Calculated properties

Calculations on AuNi$_{2}$Mg$_{3}$La$_{3}$ (P$\bar{6}$, hexagonal) with DFT (r2SCAN) yield a volume of the unit cell (Z = 1) of 210.1 Å³ and a volume per atom of 23.34 Å³.

Calculations on Ba3CaSn2O9 (P-3m1) with DFT (r2SCAN) yield a volume of the unit cell of 228.0 Å³, a number of atoms in the cell of 15 and a volume per atom of 15.20 Å³.

Calculations on AlB5N3P3 (P3m1) with rev-vdW-DF2 yield a volume of the unit cell of 116.3 Å³ and a number of atoms in the cell of 12.

Calculations on Ag$_{5}$Hf (P4/mmm, tetragonal) with vdW-DF3-opt1 yield a volume of the unit cell (6 atoms) of 104.7 Å³ and a volume per atom of 17.44 Å³.

Calculations on TiCs$_{2}$F$_{2}$Br$_{2}$Cl$_{2}$ (Fmmm, orthorhombic) with DFT (r2SCAN) yield a volume of the unit cell of 1098 Å³ and a number of atoms in the cell of 36.

Calculations on SrBaTe$_{2}$ (P4/mmm, tetragonal) with DFT (r2SCAN) yield a volume of the unit cell of 164.4 Å³ and a number of formula units Z of 1.

With DFT (r2SCAN), we obtain for AlCu$_{2}$Zr$_{2}$ (Cmmm, orthorhombic) a volume of the unit cell (10 atoms) of 168.6 Å³.

Calculations on Al$_{4}$Ir$_{3}$ (R$\bar{3}$m, rhombohedral) with DFT (r2SCAN) yield a volume of the unit cell (hexagonal axes, 21 atoms) of 310.8 Å³ and a volume per atom of 14.80 Å³.

Calculations on LaCuBi2 (P4/nmm) with DFT (r2SCAN) yield a volume of the unit cell (8 atoms) of 214.9 Å³.

Calculations on MoWSSe$_{3}$ (Cm, monoclinic) with GFN1-xTB (tight binding) yield a volume of the unit cell of 222.9 Å³, a number of formula units Z of 2 and a volume per atom of 18.58 Å³.

Calculations on Pd$_{6}$Si$_{2}$Ge (P$\bar{6}$, hexagonal) with PET-OMat-S (machine-learned potential) yield a volume of the unit cell (9 atoms) of 132.6 Å³.

With BLYP, we obtain for tetragonal TiPbO$_{3}$ (remark: it relaxed far from the starting structure) a volume of the unit cell of 75.15 Å³ and a number of formula units Z of 1.

Calculations on Nb2Mo4Co7 (R3m) with DFT-PBEsol yield a volume of the unit cell (hexagonal axes) of 490.3 Å³ and a number of atoms in the cell of 39.

Calculations on Pd$_{3}$TiSc$_{2}$ (Cmmm, orthorhombic) with HSE03 yield a volume of the unit cell (12 atoms) of 209.0 Å³.

With hybrid DFT (HSE06), we obtain for Cu$_{3}$TiS$_{4}$ (P$\bar{4}$3m, cubic) a volume of the unit cell of 170.3 Å³ and a number of atoms in the cell of 8.

Calculations on RhPb2 (Fm-3m) with DFT (r2SCAN) yield a volume of the unit cell (Z = 4) of 289.4 Å³.

With DFT (LDA), we obtain for Al$_{3}$Mg (P6$_{3}$/mmc, hexagonal) a volume of the unit cell (8 atoms) of 136.5 Å³ and a volume per atom of 17.07 Å³.

With DFT (r2SCAN), we obtain for SnCs$_{2}$Cl$_{2}$I$_{2}$ (I4/mmm, tetragonal) a volume of the unit cell of 602.1 Å³ and a number of formula units Z of 2.

Calculations on Mn2 Sb2 Yb1 (P-3m1) with hybrid DFT (HSE06) (remark: not the ground state) yield a volume of the unit cell of 138.9 Å³ and a number of formula units Z of 1.

With MACE-MPA-0 (machine-learned potential), we obtain for CoFe$_{2}$Ru (P4/mmm, tetragonal) a volume of the unit cell of 49.31 Å³ and a number of formula units Z of 1.

With DFT (r2SCAN), we obtain for ZrHf$_{2}$Pb$_{3}$O$_{9}$ (P4/mmm, tetragonal) a volume of the unit cell (Z = 1) of 211.8 Å³.

Calculations on Rh$_{2}$SrH$_{6}$ (Fd$\bar{3}$m, cubic) with DFT (r2SCAN) yield a volume of the unit cell of 676.1 Å³ and a number of atoms in the cell of 72.

Calculations on CaB6 (Pm-3m) with r²SCAN+rVV10 yield a volume of the unit cell (Z = 1) of 70.49 Å³ and a volume per atom of 10.07 Å³.

Calculations on TiScAs (P4/nmm, tetragonal) with DFT (r2SCAN) yield a volume of the unit cell (Z = 2) of 107.1 Å³.

With r²SCAN+D3(BJ), we obtain for Al2SeS (P3m1) a volume of the unit cell of 186.1 Å³, a number of atoms in the cell of 8 and a volume per atom of 23.27 Å³.

Calculations on La5Au2Ga (I4/mcm) with DFT (r2SCAN) yield a volume of the unit cell of 949.4 Å³ and a number of atoms in the cell of 32.

Calculations on cubic SrZrO3 (Pm-3m) with DFT (r2SCAN) yield a volume of the unit cell of 71.50 Å³ and a number of formula units Z of 1.

With r²SCAN+rVV10, we obtain for C$_{14}$H$_{14}$O$_{2}$Se (P$\bar{1}$, triclinic) a volume of the unit cell (62 atoms) of 612.6 Å³.

With DFT (r2SCAN), we obtain for BeHg$_{4}$S$_{5}$ (I$\bar{4}$, tetragonal) a volume of the unit cell (20 atoms) of 461.0 Å³.

Calculations on Cu$_{3}$Ir$_{2}$Pt (P$\bar{6}$m2, hexagonal) with DFT (r2SCAN) yield a volume of the unit cell (6 atoms) of 80.03 Å³ and a volume per atom of 13.34 Å³.

Calculations on Y$_{5}$Ge$_{4}$ (R3, rhombohedral) with DFT (r2SCAN) yield a volume of the unit cell (hexagonal axes, 81 atoms) of 2051 Å³.

Calculations on CuGaSi (P42/mmc) with DFT-PBE yield a volume of the unit cell (6 atoms) of 98.56 Å³.